MgRh2In in Fm-3m, no. 225 was studied in TM, where its cell volume equals 247.8 Å³ and its number of formula units Z equals 4. Within vdW-DF2, Ti4N4At3Br in Fmm2, no. 42 is found to have a cell volume (48 atoms) of 1121 Å³ and a volume per atom of 23.36 Å³.